HSE06+SOC run on Sr2LaGaO5 (Fmmm), electrons in the conduction band finished: absolute Seebeck coefficient S(T = 300 K) at doping level N = 1e+18 cm⁻³ = -611 μV/K, absolute Seebeck coefficient S(T = 300 K) at doping level N = 1e+19 cm⁻³ = -414 μV/K, absolute Seebeck coefficient S(T = 300 K) at doping level N = 1e+20 cm⁻³ = -233 μV/K, absolute Seebeck coefficient S(T = 300 K) at doping level N = 1e+21 cm⁻³ = -78 μV/K
HSE run on aluminum vanadate (AlVO4) (P-1), O(1s) photoemission peak finished: binding energy below the valence band edge = 526.87 eV